HSE06 with spin-orbit coupling gives MoTeSe (Pnma) a difference between the direct and fundamental band gaps (HSE06+SOC) of 0.00 eV and an Eg(HSE06) − Eg(HSE06+SOC) of 0.10 eV. HSE06 with spin-orbit coupling predicts that CdAlSbTe (R3m) has a difference between the direct and fundamental band gaps (HSE06+SOC) of 0.00 eV and an Eg(HSE06) − Eg(HSE06+SOC) of 0.26 eV. HSE06 with spin-orbit coupling gives ZnAl2SiP4 (Pmc21) a difference between the direct and fundamental band gaps (HSE06+SOC) of 0.07 eV and an Eg(HSE06) − Eg(HSE06+SOC) of 0.01 eV. HSE06 with spin-orbit coupling gives Hf₂Nb₂O₉ (Ima2) a difference between the direct and fundamental band gaps (HSE06+SOC) of 0.02 eV and an Eg(HSE06) − Eg(HSE06+SOC) of 0.02 eV. HSE06 with spin-orbit coupling gives Li3La3Sb4 (I-43d) a difference between the direct and fundamental band gaps (HSE06+SOC) of 0.02 eV and an Eg(HSE06) − Eg(HSE06+SOC) of 0.18 eV.